Computed values

| formula | symmetry | system | functional | result |
|---|---|---|---|---|
| FeSi2 | Cmce | Si 2p core level, reference: silicon, in space group 227 | DFT-r2SCAN | binding energy relative to the valence band maximum 99.09 eV; ΔBE 0.30 eV; initial-state contribution to the core-level shift 0.32 eV; final-state part of the XPS binding energy shift -0.02 eV |
| InAl3As4 | P-43m | In 3d5/2 core level | DFT-HSE06 | binding energy relative to the valence band maximum 440.99 eV |